First-principles data

Within HSE, MgTa2Ti [P4/mmm] is found to have an E_f of 0.19 eV per atom.